Calculated properties

compound & symmetry & system & method & result \\
\hline
Sc3AlO6 & Cmc21, no. 36 & - & r²SCAN & electronic dielectric permittivity εel (r2SCAN meta-GGA) 4.18 \\
Cu2HfS3 & C2/m & - & r²SCAN & closest Cu–S contact distance 2.22 angstrom; closest Hf–S contact distance 2.44 angstrom \\
Mn3Co2Pt2Ni5 & Pm, no. 6 & neutral antisite cobalt on the manganese sublattice (next to 4 Co, 4 Ni and 4 Pt), 24-atom host supercell & r²SCAN+rVV10 & DOS near EF (about ±0.4 eV) 0.636 states/eV per atom; near-EF spin polarization -47.95 %; total magnetization of the cell 37.38 μ_B; maximum spin magnetic moment on a single atom 3.784 μ_B \\
La2Pt3ZnSi4 & P-4m2, no. 115 & - & r²SCAN & closest Pt–Si contact distance 2.44 angstrom; closest Zn–Si contact distance 2.53 angstrom; closest La–Si contact distance 3.24 angstrom \\